Calculated properties

crystal	symmetry	theory	remark	cell volume V (Z = 2) [Å³]
Br4CuGa	I-4	optB88-vdW	doubtful: it relaxed to a cell whose proportions differ from the given one's by over 8%	343.4